Simulation summary

With PBEsol, harmonic, at constant volume, we obtain for pyrite-type ZnSe<sub>2</sub> a PBEsol harmonic phonon heat capacity C<sub>V</sub> at 298 K of 72.0 J/(mol K).

With PBEsol, harmonic, at constant volume, we obtain for CrB-type TaB a PBEsol harmonic phonon heat capacity C<sub>V</sub> at 298 K of 37.0 J/(mol K). As measured, TaB (Cmcm) has a heat capacity of 47.34 J/(mol K) (CrB type).

With PBEsol, harmonic, at constant volume, we obtain for MgHg<sub>2</sub>Se<sub>3</sub> (No. 44) a PBEsol harmonic phonon heat capacity C<sub>V</sub> at 298 K of 143.4 J/(mol K).

With PBEsol, harmonic, at constant volume, we obtain for HfNiSi (No. 62) a PBEsol harmonic phonon heat capacity C<sub>V</sub> at 298 K of 66.6 J/(mol K).

With PBEsol, harmonic, at constant volume, we obtain for Zr<sub>4</sub>Pt<sub>2</sub>N (No. 227) (element: Pt) a PBEsol harmonic phonon heat capacity C<sub>V</sub> at 298 K of 159.6 J/(mol K).

Calculations on MgAl<sub>2</sub>SiN<sub>4</sub> (No. 31) with PBEsol, harmonic, at constant volume yield a PBEsol harmonic phonon heat capacity C<sub>V</sub> at 298 K of 122.4 J/(mol K).

With PBEsol, harmonic, at constant volume, we obtain for PbPtTe (No. 198) (element: Te) a PBEsol harmonic phonon heat capacity C<sub>V</sub> at 298 K of 72.9 J/(mol K).

With PBEsol, harmonic, at constant volume, we obtain for WB (Pnma) a PBEsol harmonic phonon heat capacity C<sub>V</sub> at 298 K of 37.4 J/(mol K). Experiment gives WB (I41/amd) a heat capacity of 33.52 J/(mol K) (298.16 K).

Calculations on Mg3MnO4 (I4/mmm) with PBEsol, harmonic, at constant volume yield a PBEsol harmonic phonon heat capacity C<sub>V</sub> at 298 K of 157.6 J/(mol K).

With PBEsol, harmonic, at constant volume, we obtain for InSbTe<sub>3</sub> (No. 160) (element: Sb) a PBEsol harmonic phonon heat capacity C<sub>V</sub> at 298 K of 122.5 J/(mol K).

With PBEsol, harmonic, at constant volume, we obtain for ScCo<sub>2</sub>B<sub>2</sub> (No. 139) a PBEsol harmonic phonon heat capacity C<sub>V</sub> at 298 K of 96.0 J/(mol K).

Calculations on Zr2BeGeTe (P-6m2) (element: Ge) with PBEsol, harmonic, at constant volume yield a PBEsol harmonic phonon heat capacity C<sub>V</sub> at 298 K of 109.0 J/(mol K).

Calculations on Ca<sub>5</sub>ZnO<sub>6</sub> (No. 12) (element: Zn) with PBEsol, harmonic, at constant volume yield a PBEsol harmonic phonon heat capacity C<sub>V</sub> at 298 K of 253 J/(mol K).

Calculations on BiAl2Se4 (P4/nnc) with PBEsol, harmonic, at constant volume yield a PBEsol harmonic phonon heat capacity C<sub>V</sub> at 298 K of 161.0 J/(mol K).

Calculations on Th<sub>2</sub>SeI<sub>2</sub> (No. 166) with PBEsol, harmonic, at constant volume yield a PBEsol harmonic phonon heat capacity C<sub>V</sub> at 298 K of 121.0 J/(mol K).

With PBEsol, harmonic, at constant volume, we obtain for La<sub>2</sub>Ga<sub>2</sub>Si (No. 63) a PBEsol harmonic phonon heat capacity C<sub>V</sub> at 298 K of 118.5 J/(mol K).

With PBEsol, harmonic, at constant volume, we obtain for orthorhombic CaTiO3 (Pnma) a PBEsol harmonic phonon heat capacity C<sub>V</sub> at 298 K of 98.5 J/(mol K). Experimentally, CaTiO3 (Pnma) has a heat capacity of 97.65 J/(mol K) (298 K).

Calculations on WIr (No. 10) with PBEsol, harmonic, at constant volume yield a PBEsol harmonic phonon heat capacity C<sub>V</sub> at 298 K of 47.6 J/(mol K).

With PBEsol, harmonic, at constant volume, we obtain for Ba<sub>4</sub>In<sub>10</sub>Sn<sub>13</sub> (No. 217) (element: Ba) a PBEsol harmonic phonon heat capacity C<sub>V</sub> at 298 K of 659 J/(mol K).

Calculations on Ni (P63/mmc) with PBEsol, harmonic, at constant volume yield a PBEsol harmonic phonon heat capacity C<sub>V</sub> at 298 K of 22.8 J/(mol K). Measurements on Ni (fcc, Fm-3m) find a heat capacity of 25.8 J/(mol K) (298 K).

Calculations on K<sub>2</sub>Ca<sub>7</sub> (No. 164) with PBEsol, harmonic, at constant volume yield a PBEsol harmonic phonon heat capacity C<sub>V</sub> at 298 K of 219.6 J/(mol K).

With PBEsol, harmonic, at constant volume, we obtain for Ni<sub>7</sub>SbAs<sub>2</sub> (No. 139) (element: Sb) a PBEsol harmonic phonon heat capacity C<sub>V</sub> at 298 K of 233 J/(mol K).

Calculations on Pd3P (Pnma) with PBEsol, harmonic, at constant volume yield a PBEsol harmonic phonon heat capacity C<sub>V</sub> at 298 K of 92.4 J/(mol K).

With PBEsol, harmonic, at constant volume, we obtain for cubic NiO a PBEsol harmonic phonon heat capacity C<sub>V</sub> at 298 K of 42.4 J/(mol K). Experimentally, it has a heat capacity of 44.31 J/(mol K) (298 K).

Calculations on rock-salt HfC with PBEsol, harmonic, at constant volume yield a PBEsol harmonic phonon heat capacity C<sub>V</sub> at 298 K of 37.4 J/(mol K). In experiments on it, the heat capacity is 38.2 J/(mol K).